DFT results

Q: What does DFT (PBEsol) give for Ba3In2BiSb3 (Cm)?
A: The conventional cell volume (18 atoms) is 644.0 Å³ and the volume per atom is 35.78 Å³.

Q: What does hybrid DFT (HSE06) give for K2NaLaF6 (P4/mbm, No. 127)?
A: The cell volume V is 375.6 Å³, the number of atoms in the cell is 20 and the volume per atom is 18.78 Å³.

Task: estimate the hybrid DFT (HSE06) result for ZnBe2N2 (P-4m2).
Answer: unit cell volume 41.90 Å³ and number of formula units Z 1

Task: estimate the HISS+SOC result for Pt6MgAl (Fm-3m, No. 225).
Answer: unit-cell volume (Z = 4) 467.9 Å³ and volume per atom 14.62 Å³

Q: What does DFT (PBE) give for AgCu2Al2 (R3m, No. 160)?
A: The unit cell volume (hexagonal axes) is 220.6 Å³ and the number of atoms in the cell is 15.

Task: estimate the r2SCAN+rVV10 result for Sr2CaLaS4 (P2/m, No. 10).
Answer: unit cell volume (8 atoms) 203.9 Å³ and volume per atom 25.49 Å³

Task: estimate the PET-OMat-S (machine-learned potential) result for ZrTiCoPd (P4mm).
Answer: volume of the unit cell 63.22 Å³ and number of formula units Z 1

Task: estimate the DFT (r2SCAN) result for BaTi2Ge2Te3 (Cmcm, No. 63).
Answer: unit cell volume 859.8 Å³ and number of formula units Z 4

Task: estimate the SevenNet-l3i5 (machine-learned potential) result for GeCO4 (Cc).
Answer: unit cell volume (24 atoms) 276.7 Å³

Q: What does hybrid DFT (HSE06) give for X2 phase Y2SiO5?
A: The unit cell volume (Z = 8) is 860.8 Å³.

Q: What does DFT (PBE) give for Ce3BeSi5 (P-62m, No. 189)?
A: The volume of the unit cell is 173.8 Å³ and the number of atoms in the cell is 9.

Q: What does PET-OMat-S (machine-learned potential) give for CaZn2AsBi (P3m1)?
A: The unit cell volume is 124.1 Å³, the number of atoms in the cell is 5 and the volume per atom is 24.81 Å³.